Simulation summary

We ran DFT-PBEsol on ThH₂Br₂ (space group R3̄m) and found that its fixed-lattice dE_g/dT near 300 K is -0.751 meV/K, its electronic dielectric constant calculated with PBEsol is 5.4, its static dielectric constant (PBEsol) is 10.0 and its average energy of the IR-active phonons calculated with PBEsol is 38 meV.